Computed values

Formula; Space group; Method; Result
tetragonal Sr₂YbCu₂O₄Cl₂; I4/mmm, #139; r2SCAN+U; "Yb 5d electron count per atom (filled states) 1.1; occupied Yb 5d band centre relative to EF -4.68 eV; Yb 4f electron count per atom (filled states) 13.4; occupied Yb 4f band centre relative to EF -1.53 eV; Cu 3d electron count per atom (filled states) 9.4; occupied Cu 3d band centre relative to EF -3.89 eV"
LaPtSn; P-62m; r²SCAN; "La 5d electron count per atom (filled states) 2.2; occupied La 5d band centre relative to EF -2.98 eV; La 4f electron count per atom (filled states) 0.2; occupied La 4f band centre relative to EF -2.37 eV; Pt 5d electron count per atom (filled states) 8.9; occupied Pt 5d band centre relative to EF -3.75 eV"
tetragonal Y₂TiRh₅B₂; P4/mbm, #127; r²SCAN; "Y 4d electron count per atom (filled states) 2.1; occupied Y 4d band centre relative to EF -3.27 eV; Ti 3d electron count per atom (filled states) 2.6; occupied Ti 3d band centre relative to EF -2.44 eV; Rh 4d electron count per atom (filled states) 8.2; occupied Rh 4d band centre relative to EF -3.24 eV"
orthorhombic Ce₂PuN₄; Pbam, #55; r²SCAN; "Pu 5f electron count per atom (filled states) 4.9; centre of gravity of the occupied Pu 5f states with respect to the top of the valence band -1.43 eV; N 2p electron count per atom (filled states) 3.8; centre of gravity of the occupied N 2p states with respect to the top of the valence band -2.73 eV"